MgZrRh in P4/nmm was studied in r2SCAN, where its average DOS within approximately ±0.4 eV of the Fermi level equals 0.574 states/eV per atom.

Within r2SCAN, Lu2BeO4 in C2/m is found to have an atomic volume of 10 Å^3/atom.